Simulation summary

With r²SCAN+rVV10, we obtain for Ag3 Cl6 Pu1 in No. 148 a sizes of spin moments (with spin-orbit coupling, Pu) of 4.55 μB and a net spin moment (with spin-orbit coupling) of 4.85 μB per formula unit.